DFT results

## Zr5Zn4Al [P4/mmm, No. 123]
GGA-PBEsol results
unit-cell volume (10 atoms): 179.7 Å³

## Na2LiAlH6 [Fm-3m, No. 225]
r²SCAN results
unit-cell volume (40 atoms): 387.6 Å³

## Zr4Nb4Mo [I4/mmm, No. 139]
r²SCAN results
unit-cell volume: 356.8 Å³
number of formula units Z: 2

## Co [Fm-3m]
GGA-PBEsol results
unit-cell volume (4 atoms): 41.53 Å³
volume per atom: 10.38 Å³

## LaRh3BAs [Cmcm]
r²SCAN results
unit-cell volume (Z = 4): 406.6 Å³

## elpasolite K2LiAlF6 [Fm-3m, No. 225]
GGA-PBE results
unit-cell volume: 508.4 Å³
number of atoms in the cell: 40
volume per atom: 12.71 Å³

## CuInSTe [I2_12_12_1, No. 24]
GGA-PBE results
unit-cell volume: 421.0 Å³
number of atoms in the cell: 16

## L10 CoPt [P4/mmm]
MACE-MPA-0 (machine-learned potential) results
unit-cell volume: 27.05 Å³
number of atoms in the cell: 2

## GaAl4AsSb4 [P1]
r²SCAN results
unit-cell volume: 279.7 Å³
number of formula units Z: 1

## Cd8Te3Se4S [P3m1]
Stillinger-Weber (force field) results
unit-cell volume: 472.6 Å³
number of formula units Z: 1

## Li3NbS3Se [R3m, No. 160]
HSE results
unit-cell volume (hexagonal axes): 690.2 Å³
number of formula units Z: 3
volume per atom: 28.76 Å³

## In8N7Sb [P-4m2, No. 115]
DFT-LDA results
unit-cell volume (Z = 1): 271.7 Å³

## chalcostibite CuSbS2 [Pnma]
HSE results
unit-cell volume: 335.3 Å³
number of atoms in the cell: 16
volume per atom: 20.96 Å³

## Rb2Li2AsBr [R3m, No. 160]
GGA-PBE results
unit-cell volume (hexagonal axes, Z = 3): 697.8 Å³

## V2Mn3 [Fmmm, No. 69]
HSE results
unit-cell volume (20 atoms): 226.2 Å³
volume per atom: 11.31 Å³

## Pt3Au5 [Cmmm]
GGA-PBEsol results
unit-cell volume: 259.0 Å³
number of atoms in the cell: 16
volume per atom: 16.19 Å³